hexagonal LuCuSi [P6<sub>3</sub>/mmc] by r²SCAN -> distance to the convex hull 0.0 meV/atom, cohesive energy E<sub>c</sub> 4.98 eV/atom, N(E<sub>F</sub>) 0.34 per eV per atom, bare Sommerfeld coefficient 2.40 mJ/(mol K²), mass per unit volume 8.50 g/cm³
trigonal ZnCl<sub>2</sub> (zinc(II) chloride) [P-3m1] by r2SCAN+rVV10, harmonic -> high-to-low edge ratio of the lowest-lying vibrational band gap at the r2SCAN level (1 if no gap opens) 1, E<sub>ZPE</sub> (r2SCAN) 31.2 meV/atom, phonon entropy at 298 K calculated with r2SCAN 101.7 J/(mol K) [measured: ZnCl2 (α, I-42d): standard entropy 111.5 J/(mol K) (298 K)]
monoclinic Pd<sub>5</sub>Cu<sub>2</sub>Ag<sub>5</sub> [C2/m] by r²SCAN -> distance to the convex hull 43 meV/atom, cohesive energy E<sub>c</sub> 3.60 eV/atom, N(E<sub>F</sub>) 0.32 per eV per atom, bare Sommerfeld coefficient 9.1 mJ/(mol K²), mass per unit volume 10.82 g/cm³
L12 TiIr3 [Pm-3m] by PBEsol+DMFT -> Sommerfeld coefficient γ 6.760 mJ/(mol K²)
tetragonal MgGaAlTe<sub>4</sub> [I-4] by r2SCAN+rVV10 -> heat capacity at 50 K and constant volume 70.7 J/(mol K), heat capacity at 100 K and constant volume 116.9 J/(mol K), heat capacity at 200 K and constant volume 154.0 J/(mol K), heat capacity at 298 K and constant volume 164.5 J/(mol K), heat capacity at 600 K and constant volume 172.2 J/(mol K), heat capacity at 1000 K and constant volume 173.6 J/(mol K)
tetragonal TiNbGe<sub>2</sub>As<sub>2</sub> [P4mm] by r²SCAN -> distance to the convex hull 61 meV/atom, cohesive energy E<sub>c</sub> 4.66 eV/atom, N(E<sub>F</sub>) 0.28 per eV per atom, bare Sommerfeld coefficient 3.96 mJ/(mol K²), mass per unit volume 7.19 g/cm³
hexagonal MoVB<sub>4</sub> [P6/mmm] by PBEsol+DMFT -> Sommerfeld coefficient γ 7.002 mJ/(mol K²)
orthorhombic Ca<sub>2</sub>CoRhN<sub>2</sub> [Pmmm] by r²SCAN -> distance to the convex hull 1 meV/atom, cohesive energy E<sub>c</sub> 4.70 eV/atom, N(E<sub>F</sub>) 0.32 per eV per atom, bare Sommerfeld coefficient 4.50 mJ/(mol K²), mass per unit volume 4.81 g/cm³
RhPdAs, (10-10)-oriented slab, about 11 Å thick (on the ordered crystal's own axes), with Cu for the outermost Pd by PBEsol+DMFT -> Sommerfeld coefficient γ 2.748 mJ/(mol K²)
monoclinic TiCu<sub>2</sub>Au<sub>2</sub> [C2/m] by r²SCAN -> distance to the convex hull 76 meV/atom, cohesive energy E<sub>c</sub> 4.08 eV/atom, N(E<sub>F</sub>) 0.46 per eV per atom, bare Sommerfeld coefficient 5.45 mJ/(mol K²), mass per unit volume 12.83 g/cm³, DFT+SOC formation energy -0.243 eV/atom
cubic ThPtSn [F-43m], element: Pt by r2SCAN+rVV10, harmonic, at constant volume -> r2SCAN harmonic phonon heat capacity at 298 K 72.9 J/(mol K)
defect chalcopyrite cadmium gallium sulfide (CdGa2S4) [I-4], element: Cd by r2SCAN, harmonic, at constant volume -> r2SCAN harmonic phonon heat capacity at 298 K 156.8 J/(mol K) [measured: heat capacity 162 J/(mol K) (300 K)]
monoclinic Ni<sub>3</sub>CoPt<sub>4</sub> [C2/m] by PBEsol+DMFT -> Sommerfeld coefficient γ 68.240 mJ/(mol K²)
tetragonal YCo<sub>2</sub>GeP [I4mm] by r²SCAN -> distance to the convex hull 0.0 meV/atom, cohesive energy E<sub>c</sub> 4.98 eV/atom, N(E<sub>F</sub>) 0.43 per eV per atom, bare Sommerfeld coefficient 5.00 mJ/(mol K²), mass per unit volume 7.00 g/cm³
BaAgScTe3 [Cmcm] by r2SCAN+rVV10 -> phonon entropy S<sub>ph</sub>(50 K) 51.6 J/(mol K), phonon entropy S<sub>ph</sub>(100 K) 123.0 J/(mol K), phonon entropy S<sub>ph</sub>(200 K) 216.0 J/(mol K), phonon entropy S<sub>ph</sub>(298 K) 273.6 J/(mol K), phonon entropy S<sub>ph</sub>(600 K) 377.4 J/(mol K), phonon entropy S<sub>ph</sub>(1000 K) 453.6 J/(mol K)
BaFe2P4 [I4/mmm] by r²SCAN -> distance to the convex hull 118 meV/atom, cohesive energy E<sub>c</sub> 4.13 eV/atom, N(E<sub>F</sub>) 0.66 per eV per atom, bare Sommerfeld coefficient 10.85 mJ/(mol K²), mass per unit volume 4.97 g/cm³
hexagonal TiTe<sub>2</sub> (titanium(IV) telluride) [P6<sub>3</sub>mc], +1.5% biaxial strain in the (0001) plane by PBEsol+DMFT -> Sommerfeld coefficient γ 4.803 mJ/(mol K²)
orthorhombic SrCaGa<sub>2</sub> [Amm2] by r²SCAN -> distance to the convex hull 24 meV/atom, cohesive energy E<sub>c</sub> 2.88 eV/atom, N(E<sub>F</sub>) 0.62 per eV per atom, bare Sommerfeld coefficient 5.88 mJ/(mol K²), mass per unit volume 3.83 g/cm³
monoclinic Mn<sub>2</sub>RhSe<sub>4</sub> [C2/m] by r²SCAN -> distance to the convex hull 76 meV/atom, cohesive energy E<sub>c</sub> 3.83 eV/atom, N(E<sub>F</sub>) 0.29 per eV per atom, bare Sommerfeld coefficient 4.83 mJ/(mol K²), mass per unit volume 6.45 g/cm³
monoclinic Ni<sub>5</sub>Pt<sub>6</sub>In [P2/m] by r²SCAN -> distance to the convex hull 35 meV/atom, cohesive energy E<sub>c</sub> 5.17 eV/atom, N(E<sub>F</sub>) 0.81 per eV per atom, bare Sommerfeld coefficient 23.0 mJ/(mol K²), mass per unit volume 15.74 g/cm³, DFT+SOC formation energy -0.172 eV/atom
Mg10Ag3Au3 [P-62m] by r²SCAN -> distance to the convex hull 44 meV/atom, cohesive energy E<sub>c</sub> 2.59 eV/atom, N(E<sub>F</sub>) 0.29 per eV per atom, bare Sommerfeld coefficient 11.0 mJ/(mol K²), mass per unit volume 6.21 g/cm³, DFT+SOC formation energy -0.344 eV/atom
orthorhombic Ca<sub>2</sub>YAgAu<sub>2</sub>In<sub>3</sub> [Amm2] by r²SCAN -> distance to the convex hull 8 meV/atom, cohesive energy E<sub>c</sub> 3.49 eV/atom, N(E<sub>F</sub>) 0.62 per eV per atom, bare Sommerfeld coefficient 13.14 mJ/(mol K²), mass per unit volume 8.03 g/cm³, DFT+SOC formation energy -0.703 eV/atom
tetragonal Ti<sub>4</sub>ZnAl<sub>5</sub> [P4/m] by r²SCAN -> distance to the convex hull 7 meV/atom, cohesive energy E<sub>c</sub> 4.25 eV/atom, N(E<sub>F</sub>) 0.53 per eV per atom, bare Sommerfeld coefficient 12.4 mJ/(mol K²), mass per unit volume 4.13 g/cm³
trigonal YScIrO<sub>6</sub> [P-31c] by r²SCAN -> phonon entropy S<sub>ph</sub>(50 K) 10.8 J/(mol K), phonon entropy S<sub>ph</sub>(100 K) 41.4 J/(mol K), phonon entropy S<sub>ph</sub>(200 K) 109.8 J/(mol K), phonon entropy S<sub>ph</sub>(298 K) 171.0 J/(mol K), phonon entropy S<sub>ph</sub>(600 K) 305.1 J/(mol K), phonon entropy S<sub>ph</sub>(1000 K) 414.9 J/(mol K)
tetragonal Ti<sub>2</sub>Mn<sub>2</sub>Co<sub>2</sub>AlGe [P-4m2], on the lattice of Ti2Mn2Ir2AlGe by PBEsol+DMFT -> Sommerfeld coefficient γ 63.232 mJ/(mol K²)
orthorhombic SrCa<sub>2</sub>Pd [Pnma] by r²SCAN -> distance to the convex hull 26 meV/atom, cohesive energy E<sub>c</sub> 2.90 eV/atom, N(E<sub>F</sub>) 0.53 per eV per atom, bare Sommerfeld coefficient 4.96 mJ/(mol K²), mass per unit volume 3.36 g/cm³
orthorhombic Y<sub>2</sub>InSn<sub>3</sub> [Cmmm] by r²SCAN -> distance to the convex hull 19 meV/atom, cohesive energy E<sub>c</sub> 4.02 eV/atom, N(E<sub>F</sub>) 0.42 per eV per atom, bare Sommerfeld coefficient 5.94 mJ/(mol K²), mass per unit volume 6.94 g/cm³, DFT+SOC formation energy -0.620 eV/atom
tetragonal Sr<sub>2</sub>AgAl<sub>7</sub> [P4mm] by r²SCAN -> distance to the convex hull 0.0 meV/atom, cohesive energy E<sub>c</sub> 3.45 eV/atom, N(E<sub>F</sub>) 0.23 per eV per atom, bare Sommerfeld coefficient 5.3 mJ/(mol K²), mass per unit volume 3.58 g/cm³
orthorhombic Li<sub>2</sub>CuVSe<sub>2</sub>S<sub>2</sub> [Cmm2] by r2SCAN, harmonic -> high-to-low edge ratio of the lowest-lying vibrational band gap at the r2SCAN level (1 if no gap opens) 1.12, E<sub>ZPE</sub> (r2SCAN) 43.0 meV/atom, phonon entropy at 298 K calculated with r2SCAN 237.6 J/(mol K)
hexagonal SrGaSn [P-6m2] by r²SCAN -> distance to the convex hull 63 meV/atom, cohesive energy E<sub>c</sub> 3.20 eV/atom, N(E<sub>F</sub>) 0.37 per eV per atom, bare Sommerfeld coefficient 2.58 mJ/(mol K²), mass per unit volume 5.33 g/cm³, DFT+SOC formation energy -0.573 eV/atom
InF2 [C2/c] by r²SCAN -> heat capacity at 50 K and constant volume 23.4 J/(mol K), heat capacity at 100 K and constant volume 42.3 J/(mol K), heat capacity at 200 K and constant volume 60.0 J/(mol K), heat capacity at 298 K and constant volume 66.9 J/(mol K), heat capacity at 600 K and constant volume 72.6 J/(mol K), heat capacity at 1000 K and constant volume 74.1 J/(mol K)
YCo2Ge2 [I4/mmm], +1.5% biaxial strain in the (001) plane by PBEsol+DMFT -> Sommerfeld coefficient γ 12.650 mJ/(mol K²)